Simulation summary

GeSi4C4Sn (P3m1) was studied in GFN1-xTB (tight binding), where its unit cell volume equals 135.6 Å³, its number of atoms in the cell equals 10 and its volume per atom equals 13.56 Å³.